First-principles data

[r2SCAN on a learned potential's paths] rhombohedral La3 O6 Y1 in R-3, O interstitial migration, ion charge: -2, path: the easiest that leads in all three directions: migration barrier Em for 3D percolation = 1.12 eV
[r2SCAN on a learned potential's paths] beta-K2SO4-type Ba2SiO4, Vac_{Ba} migration, ion charge: 2, path: the easiest that leads in all three directions: migration barrier Em for 3D percolation = 1.90 eV
[r2SCAN on a learned potential's paths] orthorhombic Ge1 Si3 Ti2 in C222_1, Si interstitial migration, path: the easiest that leads in all three directions: migration barrier Em for 3D percolation = 0.37 eV